## monoclinic AlCoO6Y2 (space group P2_1/c)
r2SCAN+U shifted to the HSE06 gap results
refractive index at 589 nm nearly normal to the ab plane: 2.10
index of refraction at 9° to the a-axis for a wavelength of 589 nm: 2.13
refractive index nb at 589 nm: 2.13

## rhombohedral CsLaPo2 (space group R-3m)
r2SCAN+rVV10 shifted to the HSE06 gap results
n(E ⊥ c) at 589 nm: 3.02
refractive index nc at 589 nm: 2.74